With r2SCAN meta-GGA, we obtain for AgCuPdO4 [No. 74] a local magnetic moment on Ag of -0.05 Bohr magnetons and a local magnetic moment on Cu of 0.15 Bohr magnetons.
With r2SCAN meta-GGA, we obtain for MnPd8Zn2 [No. 71] a plasma frequency of 3.33 eV, an rms Fermi velocity ⟨v_F²⟩^(1/2) of 3.50 ×10⁵ m/s, a ρλ of 18.7 ×10⁻¹⁶ Ω m², an ωp,min of 2.92 eV, a highest plasma frequency ωp in any direction of 3.72 eV and a resistivity scaling figure of merit ρλ for the best axis of 15.3 ×10⁻¹⁶ Ω m².
Calculations on V9Os3Ir2B22 [No. 187] with r2SCAN meta-GGA yield a D_calc of 8.81 g/cm^3, an energy relative to competing phases of 39 meV/atom, an E_coh of 6.63 eV/atom and a density of states at the Fermi energy of 0.38 per eV per atom.
Calculations on LiNi2Si [Fm-3m] with WC yield a lowest optical-branch frequency at the BZ center (negative for an imaginary mode) of 217.6 cm^-1.